First-principles data

r²SCAN predicts that Sc₄ZnIn₃ (P4/mmm) has a mean Bader atomic volume of scandium of 13.4 Å^3, a mean Bader atomic volume of zinc of 24.2 Å^3 and a mean Bader atomic volume of indium of 31.0 Å^3.
r²SCAN predicts that AuZnGa₂ (P2₁/m) has a mean Bader atomic volume of gold of 22.9 Å^3, a mean Bader atomic volume of zinc of 14.7 Å^3 and a mean Bader atomic volume of gallium of 15.9 Å^3.
r²SCAN gives LaLuAg₂Cu₂Zn₆ (Imm2) (-0.8% (010) biaxial strain) a min. optical phonon freq. at Γ (imag. as negative) of 53.91 1/cm.
PET-OMAD-S (machine-learned potential) gives VPtAl₂ (P4/mmm) a K0 of 167 GPa.
SevenNet-l3i5 (machine-learned potential) gives TiPtO₄ (Imm2) a volume of 11.1 Å^3/atom.
GGA-PBEsol gives beta-Ti₃Au(221) a work function φ of 3.73 eV.
HSE06 + spin-orbit coupling gives Hg2CdZnS4 (I-42m) a Seebeck coefficient S of the undoped material at 900 K of -502 uV/K.
PET-OMAD-S (machine-learned potential) gives Cu3Au-type NbIr₃ (uniaxially strained by +2% along [111]) a min. optical phonon freq. at Γ (imag. as negative) of 125.4 1/cm.
HSE gives Mg2NbN3 (P21/c) a theoretical minimum direct band gap of 2.46 eV, a theoretical density of 4.87 g cm⁻³ and an energy relative to the most stable decomposition products of 11 meV/atom.
r²SCAN gives BiPdSnO₆ (P-31c) a real permittivity ε′ at 633 nm of 6.2 and an Im(ε) at 633 nm of 4.9.
r²SCAN+rVV10 predicts that the SrSn (010)/ZnSe (110) interface (remark: this method failed a lab check: work of separation) has a W_sep of 0.644 J/m^2.
r²SCAN gives RbPrNb₂O₇ (Imma) a magnitude of CQ(Nb) of 31.3 MHz and a frequency of the uppermost Nb NQR line of 5.10 MHz.
r²SCAN+rVV10 predicts that Ba₃AsN (P6₃/mmc) has an electron band mass of 0.42 m0.
r²SCAN+rVV10 gives the PtS₂ (0001)/Ag₂GeS₃ (100) interface a W_sep of 0.290 J/m^2, a shortest interatomic distance across the interface of 3.20 Å and an interfacial dipole of -0.0844 eV.
r²SCAN predicts that Co₂₂B₆Sb (Fm-3m) has a minimum cobalt–boron bond distance d_min of 2.07 Å, a minimum Co–Co interatomic distance of 2.26 Å and a minimum cobalt–antimony bond distance d_min of 2.57 Å.
r²SCAN gives Zr₄N (Cmce) a formation energy from the elements of -0.83 eV per atom.
HSE predicts that MoSn₂O₆(001) (P4₂/mnm) (film thickness 4.9 Å) (remark: doubtful) has a theoretical energy gap of 0.35 eV.
HSE predicts that Ba₂NiPt₄Ge₃ (P-4m2) has a theoretical energy gap of 0.00 eV.
r²SCAN+rVV10 predicts that Na₂NpSnSe₄ (P2/m) has an electron band mass of 5.50 m0.
r²SCAN+rVV10 gives Cs₃NpBr₆ (P2₁/c) a minimum neptunium–bromine bond distance d_min of 2.88 Å and a minimum cesium–bromine bond distance d_min of 3.47 Å.
r²SCAN+rVV10 gives U2O3Br4 (C2/m) a number of electrons in occupied 4p states per Br atom of 5.2 and a Br 4p-band center vs. VBM (occupied states) of -1.82 eV.
r²SCAN gives Au₂GeBi (R3m) a magnitude of CQ(Bi) of 19.9 MHz and a frequency of the uppermost Bi NQR line of 3.31 MHz.
GGA-PBEsol gives Rh5Ni2 (I4/mmm) (at 4 GPa) a density of states N(E) averaged over approximately EF ± 0.2 eV of 1.544 states/eV per atom, an electron spin polarization in an energy window around EF of -6.65 % and a max. atomic spin moment ms of 0.186 μ_B.
r²SCAN gives WBe₁₂(101) (I4/mmm) (terminated by Be over WBe₄) a work function φ of 4.66 eV.
r²SCAN+rVV10 with HSE06 band edges predicts that Pm-3m CoGa(110) on Fm-3m BaTe(100) (remark: this method failed a lab check: a barrier's change between two metals on one substrate) has an n-type SBH of 0.475 eV and a p-type SBH of 1.57 eV.
r²SCAN+rVV10 gives amorphous Si67La19Al14 oxynitride with 30% N (remark: a learned potential made the glass) a mass per unit volume of 3.66 g cm⁻³.
r²SCAN+rVV10 predicts that RuAl(110) on SiC(110) (zinc blende structure) has a film–substrate separation of 1.85 Å.
r²SCAN gives orthorhombic copper(II) sulfide a minimum S–S interatomic distance of 2.10 Å and a minimum copper–sulfur bond distance d_min of 2.17 Å.
r²SCAN+rVV10 predicts that R-3m Ba3Nb2O8(01-15) on P-3m1 SrMg2Bi2(10-11) has a W_sep of 0.77 J/m^2, a shortest interatomic distance across the interface of 1.95 Å and an interfacial dipole of -0.59 eV.
r²SCAN+U predicts that Pb₂MnO₄ (P-42₁c) has a convex hull distance ΔE_hull of 4 meV/atom, a theoretical density of 8.28 g cm⁻³ and a ΔHf (incl. SOC) of -1.515 eV per atom.
r²SCAN predicts that Hf6PdCu (I4/mmm) has a resistivity × MFP, worst axis of 22.4 ×10⁻¹⁶ Ω m².
r²SCAN predicts that Cu₃(SeO₃)₂Cl₂ (P-1) has a net magnetization of 0.00 Bohr magnetons per atom.